DFT results

According to PBEsol, cubic Ba6HfO8 [No. 225] has a lowest zone-center optical phonon frequency (negative if imaginary) of 20.95 cm^-1.